DFT results

r²SCAN+rVV10 with HSE06 band edges run on BaSe3(100)/Fe2O3(0001) stack finished: valence offset (film less substrate) = 1.99 eV, conduction offset (film less substrate) = 0.40 eV
r²SCAN+D3(BJ) run on HSbS2 (space group C2/m, no. 12) finished: volume = 21.0 Å³/atom
GGA-PBEsol run on RbCs3S2 (space group P-4m2, no. 115) finished: long-wavelength refractive index (mean over directions) = 1.887
r²SCAN run on SrPbF6 (strontium hexafluoroplumbate) (space group R-3, no. 148), same cell size and shape as BaPbF6 finished: mean distance to the nearest neighbour = 2.170 Å, mean distance from the Sr site to its 12 nearest neighbours = 2.827 Å
r²SCAN + spin-orbit coupling run on SrCa4(PO4)3F (space group P63) finished: valence spin splitting = 1 meV, conduction spin splitting = 0.00 meV
r²SCAN+U run on BaMnNpO5 (space group C2/c) finished: site moments (Mn) = 3.96 μB, site moments (Np) = 1.18 μB
r²SCAN run on Ni4CaBaSi2 (space group P-6m2, no. 187) finished: nearest neighbours (Ni–Si) = 2.33 Å, nearest neighbours (Ca–Ni) = 2.82 Å, nearest neighbours (Ba–Ni) = 3.17 Å
HSE06+D3(BJ) run on Ba2AsPS6 (space group R3, no. 146), same cell size and shape as Ca2AsPS6 finished: lowest optical phonon at the zone centre (negative if imaginary) = -81.39 cm⁻¹
r²SCAN+rVV10 run on C2H2Cl2N2PbS2 (space group P212121, no. 19) finished: mean Bader basin volume (Pb) = 22.6 Å³, mean Bader basin volume (C) = 9.8 Å³, mean Bader basin volume (N) = 14.3 Å³, mean Bader basin volume (H) = 3.9 Å³, mean Bader basin volume (S) = 24.5 Å³, mean Bader basin volume (Cl) = 29.2 Å³
HSE run on ZrMgTeO6 (space group P-31c, no. 163) finished: calculated least direct gap = 4.75 eV, calculated band gap with spin-orbit coupling = 4.76 eV, calculated least direct gap with spin-orbit coupling = 4.76 eV
HSE run on 4H-silicon carbide, (As_Si–As_Si) defect complex (remark: a level of As_Si–As_Si(0) may be missing) finished: binding energy (positive if they attract) (Fermi level at the conduction band's bottom) = -0.19 eV, binding energy (positive if they attract) (between neutral defects) = -0.19 eV
r²SCAN with HSE06 band edges run on Bi2Ti2O7 (bismuth pyrotitanate) (space group C2/m, no. 12), Cl_O defect, Wyckoff site 8j, x = 0.23, y = 0.33, z = 0.74, optimal growth conditions for forming the defect (remark: further charges may be stable) finished: formation energy with Fermi level in mid gap = 0.99 eV
r²SCAN+rVV10 run on Fm-3m K2PtCl6(110) on Pm-3m BaSnO3(110) finished: work of separation = 0.318 J/m², shortest distance across = 2.71 Å, interface dipole = -0.292 eV
r²SCAN+U run on NiSeO2 (space group Pm, no. 6) finished: electrons per atom (filled shells, Ni 3d) = 8.2, band centre from the Fermi level (filled shells, Ni 3d) = -4.15 eV, electrons per atom (filled shells, Se 4p) = 3.1, band centre from the Fermi level (filled shells, Se 4p) = -4.93 eV, electrons per atom (filled shells, O 2p) = 4.8, band centre from the Fermi level (filled shells, O 2p) = -4.53 eV
r²SCAN run on Mg4Zn4Se3S5 (space group P1) finished: mean electron mass = 0.22 m_e
r²SCAN run on Mn2AuS4 (space group Fd-3m) finished: sizes of spin moments (with spin-orbit coupling, Mn) = 3.59 μB, net spin moment (with spin-orbit coupling) = 7.00 μB per formula unit